Computed values

Formula & Symmetry & Method & Result \\
\hline
In$_4$B$_2$N$_4$AsP & Cm, #8 & r2SCAN+D3(BJ)-ATM & unit cell volume 346.4 Å³; number of formula units Z 2; volume per atom 14.43 Å³ \\
zirconium orthosilicate & Cmmm, #65 & r²SCAN & unit-cell volume 123.5 Å³; number of atoms in the cell 12 \\